| Crystal | Symmetry | Case | Method | Remark | Result | experimental value |
|---|---|---|---|---|---|---|
| Cu2HgSnTe4 | I-42m | Be substituting for Cu, 1 in 8 | DFT (PBEsol) | - | substitutional energy 0.07 eV | - |
| C18H6F18N2 | P-1 | - | r2SCAN+rVV10 | - | mean C Bader volume 7.0 Å³; mean H Bader volume 6.0 Å³; mean N Bader volume 15.3 Å³; mean F Bader volume 14.2 Å³ | - |
| Si2C3 | Imma | +0.8% biaxial strain in the (010) plane | optB88-vdW | - | computed band gap 0.00 eV | - |
| aluminate sodalite Sr4Al6O12S | - | - | DFT (r2SCAN) | - | absolute value of the nuclear quadrupole coupling constant of aluminum 3.83 MHz; highest nuclear quadrupole resonance frequency of aluminum 1.15 MHz; V_zz at the O nucleus 2.29 ×10²¹ V/m²; (V_xx − V_yy)/V_zz at the O site 0.58; absolute value of the nuclear quadrupole coupling constant of oxygen 1.42 MHz; highest nuclear quadrupole resonance frequency of oxygen 0.402 MHz | - |
| La4 S1 Sn1 Te2 | Imma | - | hybrid DFT (HSE06) | - | computed band gap 0.00 eV | - |
| Ag2 Co1 O2 | R-3m | - | r2SCAN+U+rVV10 | - | mass per unit volume 8.88 g/cm3; energy relative to the most stable decomposition products 52 meV per atom; total density of states (TDOS) at E_F 0.08 per eV per atom | - |
| LiCa2AlSi2 | P21/m | - | DFT (r2SCAN) | - | mean atomic volume 20.8 Å³ per atom | - |
| Ir1 N1 Zr6 | P-1 | - | DFT (r2SCAN) | - | C45 -1.6 GPa; C46 1.2 GPa; C56 6.9 GPa | - |
| Y5MgZn4 | P4/mmm | - | DFT (r2SCAN) | - | imaginary dielectric function ε_2 (interband only) at 3 eV 11; imaginary dielectric function ε_2 (interband only) at 5 eV 4.8 | - |
| Cs1 K1 Se1 Te1 | P3m1 | - | DFT (r2SCAN) | - | mean atomic volume 44.8 Å³ per atom | - |
| As1 La1 Ni1 Pd1 Sb1 | P4/nmm | - | DFT (r2SCAN) | - | bulk resistivity times mean free path along the axis where the product is largest 44.3 ×10⁻¹⁶ Ω m² | - |
| Cu1 Mg14 O16 Zn1 | P4/mmm | - | r2SCAN shifted to the HSE06 gap | - | optical absorption edge at 1 μm⁻¹ (direct transitions only) 3.14 eV; computed onset–gap separation (E_onset − E_gap) 0.08 eV; optical absorption edge at 10 μm⁻¹ (direct transitions only) 3.14 eV; α_dir(589 nm) 0.00 per μm; theoretical maximum power conversion efficiency of a 0.5 μm thick solar cell from direct absorption 1.7 % | - |
| Ca2RhPt4Ge3 | P-4m2 | - | DFT (r2SCAN) | - | average net Bader charge per Ca atom 1.44 e; average net Bader charge per Rh atom -0.22 e; average net Bader charge per Pt atom -0.92 e; average net Bader charge per Ge atom 0.34 e | - |
| Ag2 Be1 Ge1 S4 | I-4 | - | DFT (r2SCAN) | - | V_zz at the Be nucleus 0.006 ×10²¹ V/m²; (V_xx − V_yy)/V_zz at the Be site 0.00; absolute value of the nuclear quadrupole coupling constant of beryllium 0.0080 MHz; highest nuclear quadrupole resonance frequency of beryllium 0.004 MHz; V_zz at the Ge nucleus -0.30 ×10²¹ V/m²; (V_xx − V_yy)/V_zz at the Ge site 0.00 | - |
| Al2 Au1 Hf1 | P4/mmm | - | DFT (r2SCAN) | - | Hf 5d partial density of states at the Fermi level per eV per Hf atom 0.77; Au 5d partial density of states at the Fermi level per eV per Au atom 0.17; Al 3p partial density of states at the Fermi level per eV per Al atom 0.16 | - |
| CdSe | P63/m | - | r2SCAN+rVV10 shifted to the HSE06 gap | - | long-wavelength refractive index 2.26; optical dielectric constant 5.12; index of refraction n for 589 nm light 2.58; Δn (long-wavelength limit) 0.047; optical birefringence at 589 nm 0.021; optical absorption edge at 1 μm⁻¹ (direct transitions only) 1.88 eV | CdSe (P63mc): refractive index = 2.4 (at 4300 nm), electronic permittivity = 6, size of the birefringence = 0.0195 (single crystal, at 2600 nm) |
| CaHf4(PO4)6 | R-3 | - | r2SCAN + SOC | - | valence-band spin splitting 0.00 meV; linear-in-k valence-band spin-splitting parameter 0.00 eV Å; spin-splitting energy ΔE (CB) 0.00 meV; k-linear conduction-band spin-splitting coefficient 0.00 eV Å | - |
| PtCu4Au5 | P4/mmm | - | DFT (r2SCAN) | - | C11 191 GPa; C12 151 GPa; C13 162 GPa; C33 176 GPa; C44 69.1 GPa; C66 43.8 GPa | - |
| O4 V1 W1 | C2/m | - | DFT (r2SCAN) | - | mass per unit volume 7.82 g/cm3; energy relative to the most stable decomposition products -12 meV per atom; cohesive energy per atom 6.44 eV/atom | - |
| zinc-blende HgSe | - | p-type carriers | r2SCAN + SOC | The undoped crystal's own electrons and holes change the coefficient by 10 μV/K or more up to 10¹⁹ per cm³ at 300 K, up to 10²⁰ at 600 K and up to 10²⁰ at 900 K, and the second set's often at heavier doping and lower temperature too. Those values, of which some even have their sign reversed, hang on the overlap, and on giving electrons and holes the same relaxation time. r2SCAN can close a real gap. HSE06 gives these bands no gap | S (600 K, doping 1e+18 cm⁻³) -39 uV/K; S (600 K, doping 1e+19 cm⁻³) 7 uV/K; S (600 K, doping 1e+20 cm⁻³) 175 uV/K; S (600 K, doping 1e+21 cm⁻³) 90 uV/K | - |
| Al1 B1 Mg1 O4 | Imma | - | a fit to the RPA's screening (on r2SCAN's bands) | - | screening parameter 1.54 Å⁻¹ | - |
| ordered TiGe1.5Si0.5 | Pmma | - | DFT (r2SCAN) | - | average net Bader charge per Ti atom 1.30 e; average net Bader charge per Ge atom -0.73 e; average net Bader charge per Si atom -0.41 e | - |
| Cu(O2)(SeO3) | P212121 | - | hybrid DFT (HSE06) | - | computed min. direct gap 2.40 eV | - |
| Hf3 Mg1 Ru4 | P4/mmm | - | DFT (r2SCAN) | - | bulk resistivity times mean free path along the axis where the product is largest 13.5 ×10⁻¹⁶ Ω m² | - |
| Tm2SiO5 | P21/c | - | Boltzmann equation in r2SCAN | - | off-diagonal share of the lattice thermal conductivity at 300 K from r2SCAN Boltzmann transport 11.87 %; κ_L,max/κ_L,min at 300 K (r2SCAN, BTE) 2.06; 300 K lattice thermal conductivity (LTC) in the lowest-κ direction from r2SCAN Boltzmann transport calculations 2.18 W/m·K; average phonon broadening relative to mode frequency at 300 K from the BTE with the r2SCAN functional 2.09 %; Tr(κ_L)/3 (r2SCAN, T = 300 K) 3.58 W/m·K | - |
| O7 Sr1 V3 | Pnma | - | r2SCAN+U | - | conduction-band effective mass 13.00 mₑ | - |
| Nb8TlC4 | C2/m | - | DFT (r2SCAN) | - | net spin moment 0.00 μB/atom | - |
| Br4 Ga2 Hg1 Pb1 | C2/m | - | PET-OMat-S (machine-learned potential) | - | polycrystalline shear modulus in the Voigt-Reuss-Hill approximation 5.30 GPa; E_VRH 13.09 GPa; Hill-averaged Poisson ratio 0.235; speed of sound (longitudinal, polycrystalline) 1.703 km/s; speed of sound (shear waves, polycrystal) 1.003 km/s; θ_D^el 102.0 K | - |
| MgZnSe2 | P-4m2 | Fe on Mg's site, in the growth that favours it most | r2SCAN+rVV10 with HSE06 band edges | - | defect formation energy at mid-gap 0.26 eV | - |
| Cr1 Mn1 O6 Sr2 | Fm-3m | - | r2SCAN+U | - | Mn–O nearest-neighbor distance 1.89 Å; Cr–O nearest-neighbor distance 1.91 Å; Sr–O nearest-neighbor distance 2.69 Å | - |
| Ge1 Sb4 Te4 | P-3m1 | - | r2SCAN+rVV10 | - | imaginary dielectric function ε_2 (interband only) at 0.5 eV 28; imaginary dielectric function ε_2 (interband only) at 0.75 eV 31; imaginary dielectric function ε_2 (interband only) at 1 eV 44; imaginary dielectric function ε_2 (interband only) at 1.25 eV 67; imaginary dielectric function ε_2 (interband only) at 1.5 eV 73; imaginary dielectric function ε_2 (interband only) at 2 eV 47 | - |
| C3 Hf2 Mo1 | P3m1 | - | MS2 | - | electronic DOS in a window of about ±0.2 eV centered on the Fermi energy 0.604 states/eV per atom | - |